r2SCAN meta-GGA run on tetragonal Ga₆Er (P4/nbm) finished: shortest Ga–Ga distance = 2.42 angstrom, nearest-neighbour bond length d(Er–Ga) = 3.02 angstrom
r2SCAN+U run on orthorhombic K₂CrCl₅·H₂O (Pnma) finished: nearest-neighbour bond length d(O–H) = 0.98 angstrom, nearest-neighbour bond length d(Cr–O) = 2.01 angstrom, nearest-neighbour bond length d(H–Cl) = 2.12 angstrom, nearest-neighbour bond length d(Cr–Cl) = 2.34 angstrom, nearest-neighbour bond length d(K–Cl) = 3.22 angstrom
r2SCAN meta-GGA run on orthorhombic AgCs₂ClF₈ (Immm) finished: nearest-neighbour bond length d(Cl–F) = 1.82 angstrom, nearest-neighbour bond length d(Ag–F) = 1.92 angstrom, nearest-neighbour bond length d(Cs–F) = 2.90 angstrom
r2SCAN meta-GGA run on orthorhombic SrNaAsO₄ (Pnma) finished: nearest-neighbour bond length d(As–O) = 1.68 angstrom, nearest-neighbour bond length d(Na–O) = 2.38 angstrom, nearest-neighbour bond length d(Sr–O) = 2.46 angstrom
r2SCAN meta-GGA run on cubic Ir₂Si (Fm-3m) finished: nearest-neighbour bond length d(Ir–Si) = 2.43 angstrom
r2SCAN meta-GGA run on orthorhombic PdY₂Si₃ (Fmmm) finished: nearest-neighbour bond length d(Pd–Si) = 2.34 angstrom, shortest Si–Si distance = 2.34 angstrom, nearest-neighbour bond length d(Y–Si) = 3.07 angstrom, nearest-neighbour bond length d(Y–Pd) = 3.11 angstrom
r2SCAN meta-GGA run on orthorhombic Cu₅CsS₃ (Pmma) finished: nearest-neighbour bond length d(Cu–S) = 2.19 angstrom, nearest-neighbour bond length d(Cs–S) = 3.59 angstrom
r2SCAN meta-GGA run on monoclinic Zr₂AgNa₃Se₆ (C2/m) finished: nearest-neighbour bond length d(Zr–Se) = 2.70 angstrom, nearest-neighbour bond length d(Na–Se) = 2.88 angstrom, nearest-neighbour bond length d(Ag–Se) = 2.89 angstrom